Compound  Symmetry  Theory  Result
W2GeSi3  P4/mmm, #123  BEEF-vdW  unit cell volume 168.7 Å³; number of formula units Z 2
CdSe  P42/mnm, #136  r2SCAN  unit cell volume 242.6 Å³; number of formula units Z 4
PbTlTeBr  R3m, #160  r2SCAN  cell volume (hexagonal axes, Z = 3) 438.1 Å³; volume per atom 36.51 Å³
SnZrSr2O6  P4/mmm, #123  PET-OMat-S (machine-learned potential)  volume of the unit cell 142.3 Å³; number of formula units Z 1
Co30Lu6P19  P-6, #174  r2SCAN  cell volume 644.1 Å³; number of formula units Z 1
Cs2SICl3Br2  Fmm2, #42  r2SCAN  volume of the unit cell 1240 Å³; number of atoms in the cell 36; volume per atom 34.44 Å³
Bi2Sr3O4Te2  R-3m, #166  SevenNet-l3i5+D3(BJ) (machine-learned potential)  cell volume (hexagonal axes, 33 atoms) 706.1 Å³; volume per atom 21.40 Å³
YB  Cmcm, #63  r2SCAN  conventional cell volume 293.1 Å³; number of atoms in the cell 16